Within r²SCAN, ZnAl2(SeO3)4 (Pc) is found to have a bulk over shear modulus of 1.87, a longitudinal sound speed of 5.30 km/s, a transverse sound speed of 2.96 km/s, a mean sound speed of 3.30 km/s, a Debye temperature of 417 K and a minimum lattice thermal conductivity of 1.1 W/(m K).
Within r2SCAN+U, AgMo2O2(PO4)(P2O7) (P21/c) is found to have a bulk over shear modulus of 1.86, a longitudinal sound speed of 5.21 km/s, a transverse sound speed of 2.91 km/s, a mean sound speed of 3.24 km/s, a Debye temperature of 408 K and a minimum lattice thermal conductivity of 1.1 W/(m K).
cubic perovskite RbHgF3 was studied in r²SCAN, where its bulk over shear modulus equals 3.76, its longitudinal sound speed equals 3.67 km/s, its transverse sound speed equals 1.63 km/s, its mean sound speed equals 1.84 km/s, its Debye temperature equals 206 K and its minimum lattice thermal conductivity equals 0.55 W/(m K).
CaCu9Sn4 (I4/mcm) was studied in r²SCAN (remark: metallic, and in good metals electrons carry most of the heat), where its bulk over shear modulus equals 2.16, its longitudinal sound speed equals 4.63 km/s, its transverse sound speed equals 2.48 km/s, its mean sound speed equals 2.77 km/s, its Debye temperature equals 326 K and its minimum lattice thermal conductivity equals 0.83 W/(m K).
Within r2SCAN+rVV10, Si2NCl5 (P21/c) is found to have a bulk over shear modulus of 2.00, a longitudinal sound speed of 2.73 km/s, a transverse sound speed of 1.50 km/s, a mean sound speed of 1.67 km/s, a Debye temperature of 169 K and a minimum lattice thermal conductivity of 0.37 W/(m K).
C4H4ClCuN2S (P-1) was studied in r2SCAN+rVV10, where its bulk over shear modulus equals 2.26, its longitudinal sound speed equals 3.74 km/s, its transverse sound speed equals 1.97 km/s, its mean sound speed equals 2.21 km/s, its Debye temperature equals 289 K and its minimum lattice thermal conductivity equals 0.83 W/(m K).
SrCaRh2Si2 (P4mm) was studied in r²SCAN (remark: metallic, and in good metals electrons carry most of the heat), where its bulk over shear modulus equals 1.18, its longitudinal sound speed equals 4.36 km/s, its transverse sound speed equals 2.75 km/s, its mean sound speed equals 3.03 km/s, its Debye temperature equals 320 K and its minimum lattice thermal conductivity equals 0.69 W/(m K).
LiErP4O12 (C2/c) was studied in r²SCAN, where its bulk over shear modulus equals 1.58, its longitudinal sound speed equals 5.52 km/s, its transverse sound speed equals 3.23 km/s, its mean sound speed equals 3.58 km/s, its Debye temperature equals 465 K and its minimum lattice thermal conductivity equals 1.3 W/(m K).
Ba6IrCu (R-3) was studied in r²SCAN (remark: metallic, and in good metals electrons carry most of the heat), where its bulk over shear modulus equals 1.81, its longitudinal sound speed equals 2.17 km/s, its transverse sound speed equals 1.22 km/s, its mean sound speed equals 1.36 km/s, its Debye temperature equals 110 K and its minimum lattice thermal conductivity equals 0.19 W/(m K).
Rh2CuGa (P4/mmm) was studied in r²SCAN (remark: metallic, and in good metals electrons carry most of the heat), where its bulk over shear modulus equals 2.86, its longitudinal sound speed equals 5.41 km/s, its transverse sound speed equals 2.64 km/s, its mean sound speed equals 2.97 km/s, its Debye temperature equals 375 K and its minimum lattice thermal conductivity equals 1.1 W/(m K).
Within r²SCAN, NiFe2Se4 (C2/m) (remark: metallic, and in good metals electrons carry most of the heat) is found to have a bulk over shear modulus of 1.78, a longitudinal sound speed of 3.79 km/s, a transverse sound speed of 2.15 km/s, a mean sound speed of 2.39 km/s, a Debye temperature of 270 K and a minimum lattice thermal conductivity of 0.65 W/(m K).
Na2Ni(CN)4·3H2O (P-1) was studied in r2SCAN+rVV10, where its bulk over shear modulus equals 3.08, its longitudinal sound speed equals 4.34 km/s, its transverse sound speed equals 2.06 km/s, its mean sound speed equals 2.32 km/s, its Debye temperature equals 306 K and its minimum lattice thermal conductivity equals 0.92 W/(m K).
Ti4Rh3Cu4 (Immm) was studied in r²SCAN (remark: metallic, and in good metals electrons carry most of the heat), where its bulk over shear modulus equals 2.82, its longitudinal sound speed equals 5.68 km/s, its transverse sound speed equals 2.78 km/s, its mean sound speed equals 3.13 km/s, its Debye temperature equals 389 K and its minimum lattice thermal conductivity equals 1.1 W/(m K).
Within r²SCAN, TiVRu2 (Fm-3m) (remark: metallic, and in good metals electrons carry most of the heat) is found to have a bulk over shear modulus of 2.27, a longitudinal sound speed of 6.51 km/s, a transverse sound speed of 3.43 km/s, a mean sound speed of 3.83 km/s, a Debye temperature of 475 K and a minimum lattice thermal conductivity of 1.3 W/(m K).
Within r2SCAN+U, V2OF4 (C2/c) is found to have a bulk over shear modulus of 1.96, a longitudinal sound speed of 6.07 km/s, a transverse sound speed of 3.34 km/s, a mean sound speed of 3.73 km/s, a Debye temperature of 489 K and a minimum lattice thermal conductivity of 1.4 W/(m K).
Within r2SCAN+U, BiNiO4 (I41md) is found to have a bulk over shear modulus of 2.57, a longitudinal sound speed of 5.33 km/s, a transverse sound speed of 2.69 km/s, a mean sound speed of 3.02 km/s, a Debye temperature of 396 K and a minimum lattice thermal conductivity of 1.2 W/(m K).